DFT results

r2SCAN+rVV10 with HSE06 band edges predicts that the rubidium mercury sulfide Rb2Hg3S4 (Ibam, no. 72) has an n-type doping limit (E_CBM − E_F) of 0.58 eV.